Calculated properties

Crystal & Space group & Theory & Spectral weight on magnetic ions normalised to the total at the poorer edge of the DMFT energy gap, assigned 0 if there is no gap or a broad band sets it [%] \\
\hline
WMoMn$_2$ & Fm$\bar{3}$m & PBEsol+DMFT at 600 K with a fixed double counting & 0.00 \\
rhombohedral Mn$_5$Al$_8$ & - & PBEsol+DMFT at 600 K with a fixed double counting & 0.00 \\